r2SCAN meta-GGA predicts that DyRu2P2 (I4/mmm, #139) has a single-crystal elastic constant C11 of 349 GPa, a single-crystal elastic constant C12 of 136 GPa, a single-crystal elastic constant C13 of 99.4 GPa, a single-crystal elastic constant C33 of 259 GPa, a single-crystal elastic constant C44 of 96.1 GPa and a single-crystal elastic constant C66 of 158 GPa. HSE06 hybrid DFT predicts that negative charge carriers (e⁻) in TlTmS2 (R-3m, #166) has a Seebeck coefficient at 900 K and a carrier concentration of 1e+18 cm⁻³ of -701 uV/K, a Seebeck coefficient at 900 K and a carrier concentration of 1e+19 cm⁻³ of -503 uV/K, a Seebeck coefficient at 900 K and a carrier concentration of 1e+20 cm⁻³ of -306 uV/K and a Seebeck coefficient at 900 K and a carrier concentration of 1e+21 cm⁻³ of -127 uV/K.